compound & symmetry & case & theory & remark & result & experimental value \\
\hline
La2GaO2 (lanthanum gallium oxide) & #139 & - & MACE-MPA-0 (machine-learned potential) & - & atomic volume 22.7 Å3/atom & - \\
inverse perovskite Sc3AlC & - & - & r²SCAN + SOC & The undoped crystal's own electrons and holes change the coefficient by 10 μV/K or more up to 10²⁰ per cm³ at 300 K, up to 10²¹ at 600 K and up to 10²¹ at 900 K, and the second set's often at heavier doping and lower temperature too. Those values, of which some even have their sign reversed, hang on the overlap, and on giving electrons and holes the same relaxation time. r2SCAN can close a real gap. HSE06 gives these bands no gap & electrical conductivity per relaxation time σ/τ of the undoped material at 300 K 16 ×10¹⁸ per Ω m s; electrical conductivity per relaxation time σ/τ of the undoped material at 600 K 19 ×10¹⁸ per Ω m s; electrical conductivity per relaxation time σ/τ of the undoped material at 900 K 24 ×10¹⁸ per Ω m s & - \\
Ba5Nb3O3F20 & #176 & - & r²SCAN & - & B/G 2.27; longitudinal sound velocity vL 4.19 km/s; transverse sound velocity 2.21 km/s; mean acoustic wave velocity 2.47 km/s; θD 295 K; κL,min 0.77 W/m-K & - \\
U2RuC2 (uranium ruthenium carbide) & #139 & - & r²SCAN & - & D(EF) with spin-orbit interaction 0.49 per eV per atom & - \\
Sr2MnHfSe5 (strontium manganese hafnium selenide) & #36 & - & r²SCAN+rVV10 & - & Sr a-axis RMS displacement at 298 K 0.097 Å; rms displacement of Sr along the b axis at 298 K 0.122 Å; root mean square atomic displacement (Sr, ∥ c, 298 K) 0.141 Å; Mn a-axis RMS displacement at 298 K 0.119 Å; rms displacement of Mn along the b axis at 298 K 0.138 Å; root mean square atomic displacement (Mn, ∥ c, 298 K) 0.120 Å & - \\
NaCuThS3 (sodium copper thorium sulfide) & #63 & - & HSE06 & - & calculated minimum vertical gap between the valence and conduction bands 2.90 eV; calculated band gap including spin-orbit coupling 2.82 eV; calculated SOC-corrected minimum direct gap 2.89 eV & - \\
rhombohedral neodymium aluminium borate & - & - & r²SCAN & - & average Bader charge of Nd 2.28 e; average Bader charge of Al 2.61 e; average Bader charge of B 2.43 e; average Bader charge of O -1.65 e & - \\
CdCu2SnTe3Se & #8 & - & GGA-PBEsol & - & E_f -0.20 eV/atom & - \\
Sr3MgPtO6 (strontium magnesium platinum oxide) & #167 & Pt-site vacancy (V_Pt), at the allowed chemical potentials that minimize its formation energy & r²SCAN with HSE06 band edges & - & formation energy at the VBM for charge state +2 5.19 eV; formation energy at the VBM for charge state 0 5.68 eV; formation energy at the VBM for charge state -1 7.18 eV; formation energy at the VBM for charge state -2 8.07 eV; formation energy at the VBM for charge state -3 9.34 eV; formation energy at the VBM for charge state -4 11.19 eV & - \\
Sr2MoO4 (strontium molybdenum oxide) & #61 & - & r²SCAN+U & - & elastic tensor component C44 54.2 GPa; elastic tensor component C55 98.3 GPa; elastic tensor component C66 56.3 GPa & - \\
full-Heusler Ru2TiGe & - & holes & r²SCAN + SOC & The undoped crystal's own electrons and holes change the coefficient by 10 μV/K or more up to 10¹⁹ per cm³ at 300 K, up to 10¹⁹ at 600 K and up to 10²⁰ at 900 K, and the second set's often at heavier doping and lower temperature too. Those values hang on the gap, and on giving electrons and holes the same relaxation time. HSE06 gives these bands a gap of 0.69 eV & (S²σ/τ)_max at T = 300 K 5.7 ×10¹⁰ W/(m K² s); (S²σ/τ)_max at T = 600 K 15 ×10¹⁰ W/(m K² s); (S²σ/τ)_max at T = 900 K 24 ×10¹⁰ W/(m K² s) & - \\
Sc4BiS2 & Cmcm & - & r²SCAN & - & average Bader charge of Sc 1.35 e; average Bader charge of Bi -1.83 e; average Bader charge of S -1.80 e & - \\
Ca2Pd6As (calcium palladium arsenide) & #166 & - & r²SCAN & - & E_f -0.72 eV/atom & - \\
Yb2Ge & Pnma & - & r²SCAN & - & Yb 5d orbital occupancy per atom 1.6; centroid of the occupied Yb 5d PDOS (EF = 0) -2.93 eV; Yb 4f orbital occupancy per atom 13.8; centroid of the occupied Yb 4f PDOS (EF = 0) -0.29 eV; Ge 4s orbital occupancy per atom 1.2; centroid of the occupied Ge 4s PDOS (EF = 0) -8.44 eV & - \\
Y3ScGeBiTe2 & Pm & - & MS-PBEl & doubtful: it includes the strain energy of another functional's geometry & E_f -1.18 eV/atom & - \\
Ba2Pd6AgSi (barium palladium silver silicide) & #12 & - & r²SCAN & - & rigidity modulus 27.3 GPa; E 73.0 GPa; Poisson's coefficient ν 0.34; density ρ 7.97 g/cc; bulk modulus B 72.7 GPa; universal anisotropy factor AU 0.35 & - \\
rhombohedral perovskite lanthanum aluminium oxide & - & uniaxial strain ∥ [11-20]: +1% & r²SCAN & - & lowest optical phonon frequency at Γ (imaginary shown as negative) 41.65 cm-1; average lattice thermal conductivity at 300 K 10.33 W/m-K; lattice thermal conductivity perpendicular to the c axis at 300 K 10.20 W/m-K; κL along the c axis at 300 K 10.59 W/m-K; isotropic average of the lattice thermal conductivity tensor at 300 K in the absence of isotopic disorder 10.34 W/m-K & unstrained LaAlO3 (R-3c): thermal conductivity 0.32 W/(cm K) (single crystal, substrate at superconducting YBCO bolometer operating temperature) \\
AuAl2 on top of In2AsP(110) & - & - & r²SCAN & - & interface energy 0.632 J/m2 & - \\
AlH5C6OCl2 & P-1 & - & r²SCAN+rVV10 & - & Al 3p orbital occupancy per atom 0.8; DOS-weighted average of E − E_VBM over occupied Al 3p states -4.50 eV; H 1s orbital occupancy per atom 0.7; DOS-weighted average of E − E_VBM over occupied H 1s states -5.62 eV; C 2p orbital occupancy per atom 2.8; DOS-weighted average of E − E_VBM over occupied C 2p states -4.49 eV & - \\
Na3Cr2MoO6 (sodium chromium molybdenum oxide) & #12 & - & r²SCAN+U & - & me* 2.40 m₀ & - \\
FeSbO2F2 & C2/c & at 300 K & r²SCAN+U & - & 100 × F_cubic/F_harmonic at classical thermal displacements 16; percentage of the inverse lifetime of heat-carrying phonons due to four-phonon collisions 6; Wigner coherence term as a percentage of total κL 6 & - \\
ScTiSbO6 & P-31c & holes & r²SCAN + SOC & - & thermoelectric power (TEP) at 600 K with doping of 1e+18 per cubic centimetre 845 μV/K; thermoelectric power (TEP) at 600 K with doping of 1e+19 per cubic centimetre 647 μV/K; thermoelectric power (TEP) at 600 K with doping of 1e+20 per cubic centimetre 449 μV/K; thermoelectric power (TEP) at 600 K with doping of 1e+21 per cubic centimetre 253 μV/K & - \\
MgCdSi2As4 & #82 & (101)-oriented surface, half a plane of As termination above Cd and, on the other side, half a plane of As termination above Mg & r²SCAN & - & mean surface energy γ 0.80 J/m2; unoccupied surface-state position below the conduction band edge 0.37 eV; average tensile surface stress (τ11 + τ22)/2 2.0 N/m & - \\
SrMn3P2 (strontium manganese phosphide) & #12 & - & r²SCAN & - & minimum manganese–phosphorus bond distance d_min 2.36 Å; minimum strontium–phosphorus bond distance d_min 3.12 Å & - \\